DFT results

[CHGNet 0.3.0 (machine-learned potential)] nickel (Ni) [No. 225]: cell volume V (4 atoms) = 43.00 Å³
[DFT-PBEsol] Au12SbSn3 [No. 42]: unit cell volume (64 atoms) = 1186 Å³, volume per atom = 18.53 Å³
[MACE-MPA-0+D3(BJ) (machine-learned potential)] Cl4HgK2 [No. 12]: cell volume V = 409.2 Å³, number of formula units Z = 2, volume per atom = 29.23 Å³
[DFT-PBEsol] HfNiSi3Zr [No. 38]: cell volume V = 190.1 Å³, number of formula units Z = 2, volume per atom = 15.84 Å³